Calculated properties

When triclinic CaB4O6F2 [P-1] (at 300 K) is calculated with r²SCAN, the median speed (heat carriers along the best direction) is 2.3 km/s. When tetragonal GaAg2AsSe4 [I-4] is calculated with r²SCAN+rVV10, the electron density of states mass is 0.94 m_e, the effective density of conduction states at 300 K is 2.3e+19 per cm³, the distance to the next conduction band is 0.43 eV, the hole mass is 0.76 m_e, the hole density of states mass is 1.9 m_e and the effective density of valence states at 300 K is 6.7e+19 per cm³. When cubic In2ScY [Fm-3m] is calculated with r²SCAN, the reflectance (450 nm) is 59 %, the reflectance (550 nm) is 57 %, the reflectance (633 nm) is 57 % and the reflectance (650 nm) is 57 %. We ran r²SCAN+rVV10 on amorphous Ge34Te37Se29 (remark: a learned potential made the glass) and found that its harmonic heat capacity (100 K) is 0.194 J/(g K), its harmonic heat capacity (150 K) is 0.225 J/(g K), its harmonic heat capacity (200 K) is 0.240 J/(g K), its harmonic heat capacity (250 K) is 0.248 J/(g K), its harmonic heat capacity (300 K) is 0.252 J/(g K) and its harmonic heat capacity (400 K) is 0.257 J/(g K). When orthorhombic GaInAsSb [Pmm2] (-3% uniaxial strain along [100]) is calculated with r²SCAN, the calculated band gap is 0.00 eV. We ran r²SCAN on orthorhombic AlPt2Mg2 [Immm] and found that its reflectance (450 nm) is 48 %, its reflectance (550 nm) is 48 %, its reflectance (633 nm) is 56 % and its reflectance (650 nm) is 57 %. When monoclinic RhKF4 [P21/c] is calculated with r²SCAN, the energy above hull is 6 meV/atom, the cohesive energy is 3.90 eV/atom and the density is 4.26 g/cm³. We ran r²SCAN on trigonal Al2Ga4Zn3 [P3m1] and found that its width of hyperbolic range is 0.00 eV and its mean interband ε2 from 800 to 2500 nm is 105. We ran HSE06 + spin-orbit coupling on electrons in monoclinic Ta3InO9 [P21/m] and found that its Seebeck coefficient at 900 K (doping 1e+18 per cm³) is -668 μV/K, its Seebeck coefficient at 900 K (doping 1e+19 per cm³) is -470 μV/K, its Seebeck coefficient at 900 K (doping 1e+20 per cm³) is -278 μV/K and its Seebeck coefficient at 900 K (doping 1e+21 per cm³) is -118 μV/K. We ran r²SCANh on orthorhombic Cu4BaSe3 [Cmcm] and found that its calculated band gap is 0.78 eV. We ran GGA-PBEsol on cubic Rh2AlSc [Fm-3m] (remark: without LO-TO splitting) and found that its top optical phonon is 301 cm⁻¹. When As2SeS2 [P21/c] is calculated with r²SCAN+rVV10, the mean phonon frequency (As) is 163 cm-1, the mean phonon frequency (Se) is 136 cm-1 and the mean phonon frequency (S) is 230 cm-1. When tetragonal Ca4S3Se [P4/mmm] (at 1 GPa) is calculated with TM, the volume is 23.2 Å³ per atom. We ran r²SCAN on RbKTeO4 [Ama2] and found that its mean Bader basin volume (Rb) is 27.1 Å³, its mean Bader basin volume (K) is 21.0 Å³, its mean Bader basin volume (Te) is 13.3 Å³ and its mean Bader basin volume (O) is 20.9 Å³. When orthorhombic RuLa [Pnma] is calculated with r²SCAN, the states at the Fermi level per eV per atom of its element (La 5d) is 0.48, the states at the Fermi level per eV per atom of its element (La 4f) is 0.037 and the states at the Fermi level per eV per atom of its element (Ru 4d) is 0.38. We ran r²SCAN shifted to the HSE06 gap on orthorhombic MoCsSbO6 [Ima2] and found that its refractive index at long wavelengths is 2.06, its electronic permittivity is 4.25, its refractive index at 589 nm is 2.14, its birefringence at long wavelengths is 0.060, its birefringence at 589 nm is 0.082 and its Abbe number is 18. When hydrophilite (CaCl2) is calculated with r²SCAN+rVV10 shifted to the HSE06 gap, the onset of direct absorption at 1 per μm is 7.40 eV, the calculated onset above band gap is 0.34 eV, the onset of direct absorption at 10 per μm is 7.81 eV, the direct absorption at 589 nm is 0.00 per μm and the efficiency of an ideal solar cell 0.5 μm thick by direct absorption is 0.0 %. We ran r²SCAN on orthorhombic Co2Fe [Cmcm] and found that its mean Bader basin volume (Fe) is 10.9 Å³ and its mean Bader basin volume (Co) is 11.4 Å³. When monoclinic Mo2AlAgO8 [C2/c] is calculated with r²SCAN, the energy above hull is 1 meV/atom, the cohesive energy is 5.50 eV/atom and the density is 4.45 g/cm³. We ran r²SCAN on tetragonal Zn3WTi4 [P4/mmm] and found that its net moment is 0.00 μB per atom. We ran r²SCAN on rhombohedral CuPd2Si4 [R-3m] and found that its volume is 15.2 Å³ per atom. We ran r²SCAN on Ga2Al2As2O9 [Pbam] (at 300 K) and found that its cubic forces at classical thermal displacements percent of harmonic is 13. When electrons in monoclinic Bi3LaS6 [P21/m] is calculated with r²SCAN + spin-orbit coupling (remark: The undoped crystal's own electrons and holes change the coefficient by 10 μV/K or more up to 10¹⁸ per cm³ at 900 K, and the second set's often at heavier doping and lower temperature too. Those values hang on the gap, and on giving electrons and holes the same relaxation time. r2SCAN usually makes a gap too narrow. HSE06 gives these bands a gap of 1.32 eV), the Seebeck coefficient at 900 K (doping 1e+18 per cm³) is -482 μV/K, the Seebeck coefficient at 900 K (doping 1e+19 per cm³) is -431 μV/K, the Seebeck coefficient at 900 K (doping 1e+20 per cm³) is -237 μV/K and the Seebeck coefficient at 900 K (doping 1e+21 per cm³) is -53 μV/K. We ran r²SCAN+U on PbFe2(P2O7)2 [P-1] and found that its elastic constant (C45) is 13.1 GPa, its elastic constant (C46) is 4.9 GPa and its elastic constant (C56) is 8.1 GPa. When NaCu2CoF6 [P1] is calculated with HSE06, the calculated least direct gap is 0.29 eV. We ran r²SCAN+rVV10 on the ScSe (100) (Fm-3m)/CsICl2 (11-20) (R-3m) interface (remark: this method failed a lab check: work of separation) and found that its work of separation is 2.10 J/m². When orthorhombic CdAs2 [Pna21] (temperature: 300, mass of: Cd, mass: 200.6) is calculated with Boltzmann equation in PET-MAD, on a structure that the potential relaxed and DFT didn't, with Cd's mass set to 200.6, the share of the lattice thermal conductivity that is tunnelling between modes at 300 K by the Boltzmann equation in a learned potential, with one element's mass changed is 1.43 %, the share of the heat-carrying phonons' scattering that is by four-phonon collisions at 300 K by the Boltzmann equation in a learned potential, with one element's mass changed is 13.2 %, the free path beyond which half of the heat is carried at 300 K by the Boltzmann equation in a learned potential, with one element's mass changed is 153.7 nm, the lattice thermal conductivity along a at 300 K by the Boltzmann equation in a learned potential, with one element's mass changed is 3.06 W/(m K), the lattice thermal conductivity along b at 300 K by the Boltzmann equation in a learned potential, with one element's mass changed is 2.82 W/(m K) and the lattice thermal conductivity along c at 300 K by the Boltzmann equation in a learned potential, with one element's mass changed is 3.42 W/(m K). When monoclinic NiH2I2 [C2/m] is calculated with r²SCAN+U+rVV10, the electron mass within layers is 2.2 m_e, the electron density of states mass is 7.8 m_e, the effective density of conduction states at 300 K is 5.4e+20 per cm³, the distance to the next conduction band of its spin is 0.00 eV, the hole mass is 0.84 m_e and the hole mass within layers is 0.56 m_e. When monoclinic CuKP2S5 [P21/c] is calculated with r²SCAN, the electrons per atom (filled shells, K 3p) is 6.0, the band centre from the valence band top (filled shells, K 3p) is -13.62 eV, the electrons per atom (filled shells, Cu 3d) is 9.8, the band centre from the valence band top (filled shells, Cu 3d) is -1.35 eV, the electrons per atom (filled shells, P 3p) is 2.9 and the electrons per atom (filled shells, S 3p) is 4.6. When monoclinic NpPb2Na3S6 [C2/m] is calculated with r²SCAN, the distance to the next valence band of its spin is 0.08 eV. Experimentally, CoS2 (Pa-3) has a density of 4.8213 g/cm³ (300 K). We ran r²SCAN on orthorhombic CoS2 [Pnnm] and found that its density is 4.73 g/cm³, its energy above competing phases is -25 meV/atom, its cohesive energy is 4.00 eV/atom and its states at Fermi level is 0.33 per eV per atom. We ran r²SCAN on monoclinic CuGeF4 [C2/c] (at 6 GPa) and found that its net moment is 0.17 μB per atom.